Calculated properties

Crystal	Symmetry	Method	Mean intralayer effective mass of holes with the r²SCAN functional [m₀]
YTeCl	Pmmn	derived from a calculation of effective masses (r2SCAN on HSE06+D3's structure, without spin-orbit coupling)	0.32